First-principles data

| Crystal | Theory | Depth of the (+/−) level [eV] | Effective correlation energy U [eV] | Optical ionisation energy (E_opt) [eV] |
|---|---|---|---|---|
| C impurity in Al14Ga32In2N48 strained by −2% | HSE (32% exact exchange) with Kumagai-Oba charge correction | 0.156 | 0.625 | 1.55 |